Calculated properties

Compound	Space group	Case	Method	Result
Mn₂AlCr₃Se₈	R3̄m	-	r²SCAN+DMFT at 600 K	proportion of states on the magnetic ions at the poorer edge of the DMFT band gap, defined as 0 if the gap is absent or set by a broad band 28 %
BiCo₂O₆	P3̄1m	-	PBEsol+DMFT at 600 K	proportion of states on the magnetic ions at the poorer edge of the DMFT band gap, defined as 0 if the gap is absent or set by a broad band 0.00 %
Mg₂Co	Fm3̄m	j: 0.44, double counting: fixed, bands: pbesol, kelvin: 600	PBEsol+DMFT at 600 K with J = 0.44 eV and a fixed double counting	proportion of states on the magnetic ions at the poorer edge of the DMFT band gap, defined as 0 if the gap is absent or set by a broad band 0.00 %
Sc2Fe3Ir	R-3m	-	r²SCAN+DMFT at 600 K with a fixed double counting	proportion of states on the magnetic ions at the poorer edge of the DMFT band gap, defined as 0 if the gap is absent or set by a broad band 0.00 %
Fe₃Zn	Fm3̄m	double counting: fixed, bands: r2scan, kelvin: 600	r²SCAN+DMFT at 600 K with a fixed double counting	proportion of states on the magnetic ions at the poorer edge of the DMFT band gap, defined as 0 if the gap is absent or set by a broad band 0.00 %; mean long-time local moment on iron in dynamical mean-field theory 1.44 μB
CuNiO₃	R3̄	double counting: following, bands: r2scan, kelvin: 600	r²SCAN+DMFT at 600 K with no U on the anions	proportion of states on the magnetic ions at the poorer edge of the DMFT band gap, defined as 0 if the gap is absent or set by a broad band 0.00 %
Ti₃Mn₂C	R32	double counting: fixed, bands: r2scan, kelvin: 600	r²SCAN+DMFT at 600 K with a fixed double counting	proportion of states on the magnetic ions at the poorer edge of the DMFT band gap, defined as 0 if the gap is absent or set by a broad band 0.00 %
RuRe₂O₆	Pbcn	double counting: following, bands: r2scan, kelvin: 600	r²SCAN+DMFT at 600 K	proportion of states on the magnetic ions at the poorer edge of the DMFT band gap, defined as 0 if the gap is absent or set by a broad band 0.00 %
Mn₂VGe	Fm3̄m	double counting: fixed, bands: r2scan, kelvin: 600	r²SCAN+DMFT at 600 K with a fixed double counting	proportion of states on the magnetic ions at the poorer edge of the DMFT band gap, defined as 0 if the gap is absent or set by a broad band 0.00 %
TaNb₄Fe₄Ge₄	I4/m	double counting: fixed, bands: pbesol, kelvin: 600	PBEsol+DMFT at 600 K with a fixed double counting	proportion of states on the magnetic ions at the poorer edge of the DMFT band gap, defined as 0 if the gap is absent or set by a broad band 0.00 %
Hf₂Co₃IrIn₂	Pn3̄m	u: 6.1, double counting: fixed, bands: r2scan, kelvin: 600	r²SCAN+DMFT at 600 K with U = 6.1 eV and a fixed double counting	proportion of states on the magnetic ions at the poorer edge of the DMFT band gap, defined as 0 if the gap is absent or set by a broad band 0.00 %
CoGa₂O₄	Fd3̄m	double counting: following, bands: pbesol, kelvin: 600	PBEsol+DMFT at 600 K with no U on the anions	proportion of states on the magnetic ions at the poorer edge of the DMFT band gap, defined as 0 if the gap is absent or set by a broad band 0.00 %